{"formula": "TaNi₁₂In₂Te₂", "sg": "I4mm", "xc": "r2SCAN meta-GGA", "volume of the unit cell (Z = 2) [Å³]": 467.2}
{"formula": "Mg₂RuSn", "sg": "P6₃/mmc", "xc": "r2SCAN meta-GGA", "volume of the unit cell (Z = 2) [Å³]": 154.1}
{"formula": "SbSe", "sg": "C2/m", "xc": "rev-vdW-DF2", "volume of the unit cell [Å³]": 233.5, "number of formula units Z": 4}
{"formula": "Cr4Al3", "sg": "I4/mmm", "xc": "r2SCAN meta-GGA", "volume of the unit cell [Å³]": 204.7, "number of formula units Z": 2, "volume per atom [Å³]": 14.62}
{"formula": "ThFe₄Al₈", "sg": "I4/mmm", "xc": "r2SCAN meta-GGA", "volume of the unit cell [Å³]": 391.6, "number of atoms in the cell": 26}
{"formula": "MgNi2TaO6", "sg": "R3", "xc": "DFT (PBEsol)", "volume of the unit cell (hexagonal axes) [Å³]": 301.9, "number of atoms in the cell": 30}
{"formula": "Ta₂CrCu", "sg": "Fm3̄m", "xc": "DFT-LDA", "volume of the unit cell (16 atoms) [Å³]": 228.1}
{"formula": "CsRbAgSb", "sg": "P2₁/m", "xc": "r2SCAN meta-GGA", "volume of the unit cell (Z = 2) [Å³]": 321.9}
{"formula": "MnGe₂", "sg": "I4/mcm", "xc": "DFT (PBE)", "volume of the unit cell (Z = 4) [Å³]": 177.6}
{"formula": "In₄GeBi₂Te", "sg": "I4̄2m", "xc": "r2SCAN meta-GGA", "volume of the unit cell [Å³]": 569.9, "number of atoms in the cell": 16}
{"formula": "potassium pentafluorotellurate", "sg": "I4mm", "xc": "PBE0", "volume of the unit cell [Å³]": 380.1, "number of formula units Z": 2}
{"formula": "Hg4TeSe3", "sg": "Pm", "xc": "PET-OMat-S+D3(BJ) (machine-learned potential)", "volume of the unit cell [Å³]": 229.0, "number of formula units Z": 1}
{"formula": "Ca2Rh3Zn", "sg": "R-3m", "xc": "r²SCAN+D3(BJ)", "volume of the unit cell (hexagonal axes, 18 atoms) [Å³]": 311.5, "volume per atom [Å³]": 17.31}
{"formula": "RbSn₂N₃O₁₂", "sg": "R3̄", "xc": "MACE-MPA-0 (machine-learned potential)", "volume of the unit cell (hexagonal axes, 108 atoms) [Å³]": 1287, "volume per atom [Å³]": 11.91}
{"formula": "BaPtIrO6", "sg": "P312", "xc": "r2SCAN meta-GGA", "volume of the unit cell [Å³]": 138.0, "number of formula units Z": 1, "volume per atom [Å³]": 15.33}
{"formula": "RhAsSe", "sg": "Pca21", "xc": "PET-MAD-S 1.6 (machine-learned potential)", "volume of the unit cell (Z = 4) [Å³]": 212.5}